First-principles data

crystal	space group	system	method	remark	result
defect chalcopyrite cadmium thiogallate	I-4, no. 82	n-type carriers	r²SCAN with spin–orbit coupling	-	maximum S²σ/τ at 300 K 2.0 ×10¹⁰ W/(m K² s); maximum S²σ/τ at 600 K 5.4 ×10¹⁰ W/(m K² s); maximum S²σ/τ at 900 K 9.7 ×10¹⁰ W/(m K² s)
hexagonal InGaO₃	P6₃/mmc, no. 194	n-type carriers	HSE06 with spin–orbit coupling	-	maximum S²σ/τ at 300 K 2.0 ×10¹⁰ W/(m K² s); maximum S²σ/τ at 600 K 5.6 ×10¹⁰ W/(m K² s); maximum S²σ/τ at 900 K 10 ×10¹⁰ W/(m K² s)
CdCl2-type CdBr2	R-3m	electrons	r²SCAN with spin–orbit coupling	-	maximum power factor per unit relaxation time (PF/τ) for Seebeck magnitudes ≥ 100 μV/K at 600 K 6.1 ×10¹⁰ W/(m K² s); maximum power factor per unit relaxation time (PF/τ) for Seebeck magnitudes ≥ 100 μV/K at 900 K 17 ×10¹⁰ W/(m K² s)
Na2MgPb	P63/mmc	electrons	HSE06 with spin–orbit coupling	-	maximum power factor per unit relaxation time (PF/τ) for Seebeck magnitudes ≥ 100 μV/K at 900 K 55 ×10¹⁰ W/(m K² s)
cesium thiocyanate	Pnma, no. 62	hole transport	HSE06 with spin–orbit coupling	-	maximum S²σ/τ at 300 K 19 ×10¹⁰ W/(m K² s); maximum S²σ/τ at 600 K 23 ×10¹⁰ W/(m K² s); maximum S²σ/τ at 900 K 23 ×10¹⁰ W/(m K² s)
CaAuP	P6₃/mmc, no. 194	hole transport	r²SCAN with spin–orbit coupling	The undoped crystal's own electrons and holes change the coefficient by 10 μV/K or more up to 10²⁰ per cm³ at 300 K, up to 10²⁰ at 600 K and up to 10²⁰ at 900 K, and the second set's often at heavier doping and lower temperature too. Those values, of which some even have their sign reversed, hang on the overlap, and on giving electrons and holes the same relaxation time. r2SCAN can close a real gap	maximum S²σ/τ at 300 K 3.1 ×10¹⁰ W/(m K² s); maximum S²σ/τ at 600 K 10 ×10¹⁰ W/(m K² s); maximum S²σ/τ at 900 K 21 ×10¹⁰ W/(m K² s)
MgCdTe2	R3m	electrons	r²SCAN with spin–orbit coupling	-	maximum S²σ/τ at 300 K 1.5 ×10¹⁰ W/(m K² s); maximum S²σ/τ at 600 K 4.1 ×10¹⁰ W/(m K² s); maximum S²σ/τ at 900 K 7.6 ×10¹⁰ W/(m K² s)
geikielite (MgTiO3)	R-3	electrons	r²SCAN with spin–orbit coupling	The electrons are so heavy that they may hop rather than move in bands, which the calculation assumes	maximum S²σ/τ at 300 K 28 ×10¹⁰ W/(m K² s); maximum S²σ/τ at 600 K 33 ×10¹⁰ W/(m K² s); maximum S²σ/τ at 900 K 32 ×10¹⁰ W/(m K² s)
Sn₂GeF₆	P-1, no. 2	n-type carriers	r²SCAN with spin–orbit coupling	-	maximum power factor per unit relaxation time (PF/τ) for Seebeck magnitudes ≥ 100 μV/K at 300 K 7.2 ×10¹⁰ W/(m K² s)
Cu₂SiS₃	Cmc2₁, no. 36	hole transport	HSE06 with spin–orbit coupling	-	maximum power factor per unit relaxation time (PF/τ) for Seebeck magnitudes ≥ 100 μV/K at 300 K 7.1 ×10¹⁰ W/(m K² s)
Ag₂ZrTe₃	C2/m, no. 12	hole transport	r²SCAN with spin–orbit coupling	The undoped crystal's own electrons and holes change the coefficient by 10 μV/K or more up to 10¹⁹ per cm³ at 600 K and up to 10²⁰ at 900 K, and the second set's often at heavier doping and lower temperature too. Those values hang on the gap, and on giving electrons and holes the same relaxation time. r2SCAN usually makes a gap too narrow	maximum S²σ/τ at 300 K 6.9 ×10¹⁰ W/(m K² s); maximum S²σ/τ at 600 K 20 ×10¹⁰ W/(m K² s); maximum S²σ/τ at 900 K 33 ×10¹⁰ W/(m K² s)
tricalcium tungstate	R-3, no. 148	hole transport	HSE06 with spin–orbit coupling	The holes are so heavy that they may hop rather than move in bands, which the calculation assumes	maximum S²σ/τ at 300 K 16 ×10¹⁰ W/(m K² s); maximum S²σ/τ at 600 K 21 ×10¹⁰ W/(m K² s); maximum S²σ/τ at 900 K 21 ×10¹⁰ W/(m K² s)
CuBSeS	Cc, no. 9	hole transport	r²SCAN with spin–orbit coupling	-	maximum S²σ/τ at 300 K 7.7 ×10¹⁰ W/(m K² s); maximum S²σ/τ at 600 K 27 ×10¹⁰ W/(m K² s); maximum S²σ/τ at 900 K 44 ×10¹⁰ W/(m K² s)
Sr₂ZnS₃	Pnma, no. 62	hole transport	r²SCAN with spin–orbit coupling	-	maximum S²σ/τ at 300 K 8.4 ×10¹⁰ W/(m K² s); maximum S²σ/τ at 600 K 14 ×10¹⁰ W/(m K² s); maximum S²σ/τ at 900 K 19 ×10¹⁰ W/(m K² s)
BiPdSbO₆	P-31c, no. 163	n-type carriers	HSE06 with spin–orbit coupling	-	maximum S²σ/τ at 300 K 28 ×10¹⁰ W/(m K² s); maximum S²σ/τ at 600 K 40 ×10¹⁰ W/(m K² s); maximum S²σ/τ at 900 K 45 ×10¹⁰ W/(m K² s)
CdZr4(PO4)6	R-3	electrons	HSE06 with spin–orbit coupling	The electrons are so heavy that they may hop rather than move in bands, which the calculation assumes	maximum S²σ/τ at 300 K 0.69 ×10¹⁰ W/(m K² s); maximum S²σ/τ at 600 K 0.38 ×10¹⁰ W/(m K² s); maximum S²σ/τ at 900 K 0.48 ×10¹⁰ W/(m K² s)
Si(CN2)2	Pn-3m	holes	r²SCAN with spin–orbit coupling	-	maximum S²σ/τ at 300 K 42 ×10¹⁰ W/(m K² s); maximum S²σ/τ at 600 K 69 ×10¹⁰ W/(m K² s); maximum S²σ/τ at 900 K 86 ×10¹⁰ W/(m K² s)
CaTiSiO5	C2/c	electrons	r²SCAN with spin–orbit coupling	-	maximum S²σ/τ at 300 K 20 ×10¹⁰ W/(m K² s); maximum S²σ/τ at 600 K 42 ×10¹⁰ W/(m K² s); maximum S²σ/τ at 900 K 52 ×10¹⁰ W/(m K² s)
Ba2CaWO6	C2/m	holes	HSE06 with spin–orbit coupling	-	maximum S²σ/τ at 300 K 34 ×10¹⁰ W/(m K² s); maximum S²σ/τ at 600 K 49 ×10¹⁰ W/(m K² s); maximum S²σ/τ at 900 K 53 ×10¹⁰ W/(m K² s)
Ag₂GaAlSe₄	I-4, no. 82	n-type carriers	r²SCAN with spin–orbit coupling	-	maximum S²σ/τ at 300 K 1.5 ×10¹⁰ W/(m K² s); maximum S²σ/τ at 600 K 4.0 ×10¹⁰ W/(m K² s); maximum S²σ/τ at 900 K 7.2 ×10¹⁰ W/(m K² s)
Nb3TeI7	P3m1	holes	HSE06 with spin–orbit coupling	-	maximum power factor per unit relaxation time (PF/τ) for Seebeck magnitudes ≥ 100 μV/K at 300 K 6.2 ×10¹⁰ W/(m K² s)
Lu₃AlO₆	R-3, no. 148	n-type carriers	r²SCAN with spin–orbit coupling	-	maximum S²σ/τ at 300 K 3.7 ×10¹⁰ W/(m K² s); maximum S²σ/τ at 600 K 10 ×10¹⁰ W/(m K² s); maximum S²σ/τ at 900 K 17 ×10¹⁰ W/(m K² s)
Ag₂CdSiTeS₃	Cm, no. 8	n-type carriers	HSE06 with spin–orbit coupling	-	maximum S²σ/τ at 300 K 1.8 ×10¹⁰ W/(m K² s); maximum S²σ/τ at 600 K 4.9 ×10¹⁰ W/(m K² s); maximum S²σ/τ at 900 K 8.9 ×10¹⁰ W/(m K² s)
half-Heusler ErPdSb	-	hole transport	r²SCAN with spin–orbit coupling	The undoped crystal's own electrons and holes change the coefficient by 10 μV/K or more up to 10¹⁸ per cm³ at 300 K, up to 10¹⁹ at 600 K and up to 10²⁰ at 900 K, and the second set's often at heavier doping and lower temperature too. Those values hang on the gap, and on giving electrons and holes the same relaxation time. In the DFT code and without spin-orbit coupling, HSE06 gives these bands a gap of 0.43 eV	maximum S²σ/τ at 300 K 4.6 ×10¹⁰ W/(m K² s); maximum S²σ/τ at 600 K 16 ×10¹⁰ W/(m K² s); maximum S²σ/τ at 900 K 32 ×10¹⁰ W/(m K² s)